Calculations on LiZnCl3 [R-3] with r2SCAN+U, scaled to measurement yield an energy of Mn²⁺'s emission from r2SCAN+U of 1.96 eV. With r2SCAN+U, scaled to measurement, we obtain for Ca3Mg5F16 [P21/c] an energy of Mn²⁺'s emission from r2SCAN+U of 2.12 eV.